Ga2IrO6 (P42/mnm), double counting: following, bands: pbesol, kelvin: 600 by PBEsol+DMFT at 600 K => proportion of states on the magnetic ions at the poorer edge of the DMFT band gap, defined as 0 if the gap is absent or set by a broad band 0.00 %